Simulation summary

r2SCAN meta-GGA run on ScRuSi2 in Pnma finished: avg. Bader charge (Sc) = 1.57 e, avg. Bader charge (Ru) = -1.20 e, avg. Bader charge (Si) = -0.18 e
r2SCAN+rVV10 run on C16H9ClO4 in #2 finished: avg. Bader charge (C) = 0.26 e, avg. Bader charge (H) = 0.09 e, avg. Bader charge (O) = -1.20 e, avg. Bader charge (Cl) = -0.24 e
r2SCAN meta-GGA run on Bi3Zn2Ta3O14 in #166 finished: avg. Bader charge (Bi) = 2.03 e, avg. Bader charge (Zn) = 1.38 e, avg. Bader charge (Ta) = 3.05 e, avg. Bader charge (O) = -1.29 e
r2SCAN meta-GGA run on CaY5 in #8 finished: avg. Bader charge (Ca) = 1.06 e, avg. Bader charge (Y) = -0.17 e
r2SCAN+rVV10 run on Ag3NpI8 in #166 finished: avg. Bader charge (Ag) = 0.41 e, avg. Bader charge (Np) = 1.90 e, avg. Bader charge (I) = -0.39 e
r2SCAN+rVV10 run on Cs2GeO2S in #12 finished: avg. Bader charge (Cs) = 0.84 e, avg. Bader charge (Ge) = 2.07 e, avg. Bader charge (O) = -1.32 e, avg. Bader charge (S) = -1.11 e
r2SCAN meta-GGA run on Ru2Ge3 in Pbcn finished: avg. Bader charge (Ru) = -0.39 e, avg. Bader charge (Ge) = 0.26 e
r2SCAN+rVV10 run on CsNb4Br11 in #51 finished: avg. Bader charge (Cs) = 0.86 e, avg. Bader charge (Nb) = 1.37 e, avg. Bader charge (Br) = -0.58 e
r2SCAN meta-GGA run on Ce2TaWN6 in P21/c finished: avg. Bader charge (Ce) = 2.08 e, avg. Bader charge (Ta) = 2.59 e, avg. Bader charge (W) = 2.59 e, avg. Bader charge (N) = -1.56 e
r2SCAN meta-GGA run on SrMg2Sn4 in #15 finished: avg. Bader charge (Sr) = 1.35 e, avg. Bader charge (Mg) = 1.46 e, avg. Bader charge (Sn) = -1.06 e
r2SCAN meta-GGA run on ZrNb4Mo5 in #123 finished: avg. Bader charge (Zr) = 1.06 e, avg. Bader charge (Nb) = 0.57 e, avg. Bader charge (Mo) = -0.66 e
r2SCAN meta-GGA run on Hf2Mo3B4 in Pnma finished: avg. Bader charge (Hf) = 1.64 e, avg. Bader charge (Mo) = 0.52 e, avg. Bader charge (B) = -1.21 e
r2SCAN meta-GGA run on TiPt6Cu5 in Cmmm finished: avg. Bader charge (Ti) = 1.68 e, avg. Bader charge (Pt) = -0.57 e, avg. Bader charge (Cu) = 0.35 e
r2SCAN+rVV10 run on C20H18N2O6 in #2 finished: avg. Bader charge (C) = 0.42 e, avg. Bader charge (H) = 0.06 e, avg. Bader charge (O) = -1.17 e, avg. Bader charge (N) = -1.23 e
r2SCAN meta-GGA run on Cu2Cr3TiS8 in #166 finished: avg. Bader charge (Cu) = 0.64 e, avg. Bader charge (Cr) = 1.40 e, avg. Bader charge (Ti) = 1.87 e, avg. Bader charge (S) = -0.92 e
r2SCAN+rVV10 run on Y9C4OI8 in Pmmn finished: avg. Bader charge (Y) = 1.84 e, avg. Bader charge (C) = -2.34 e, avg. Bader charge (O) = -1.45 e, avg. Bader charge (I) = -0.72 e
r2SCAN+rVV10 run on SrSnSb2 in I4/mcm finished: avg. Bader charge (Sr) = 1.39 e, avg. Bader charge (Sn) = 0.31 e, avg. Bader charge (Sb) = -0.85 e
r2SCAN meta-GGA run on Y3Rh2Si4 in C2/m finished: avg. Bader charge (Y) = 1.65 e, avg. Bader charge (Rh) = -1.29 e, avg. Bader charge (Si) = -0.59 e
r2SCAN+U run on Ag2ZnNiF6 in #2 finished: avg. Bader charge (Ag) = 0.80 e, avg. Bader charge (Zn) = 1.53 e, avg. Bader charge (Ni) = 1.50 e, avg. Bader charge (F) = -0.77 e
r2SCAN meta-GGA run on LaCu2Sn in Pmmn finished: avg. Bader charge (La) = 1.43 e, avg. Bader charge (Cu) = -0.48 e, avg. Bader charge (Sn) = -0.46 e
r2SCAN meta-GGA run on terbium (Tb) in #166 finished: avg. Bader charge (Tb) = 0.00 e
r2SCAN+rVV10 run on KTl2NpCl8 in #10 finished: avg. Bader charge (K) = 0.87 e, avg. Bader charge (Tl) = 0.89 e, avg. Bader charge (Np) = 2.33 e, avg. Bader charge (Cl) = -0.62 e
r2SCAN meta-GGA run on Cu3AsO4 in #121 finished: avg. Bader charge (Cu) = 0.74 e, avg. Bader charge (As) = 2.65 e, avg. Bader charge (O) = -1.22 e
r2SCAN meta-GGA run on Ba2LaPd9 in R-3m finished: avg. Bader charge (Ba) = 1.16 e, avg. Bader charge (La) = 1.71 e, avg. Bader charge (Pd) = -0.45 e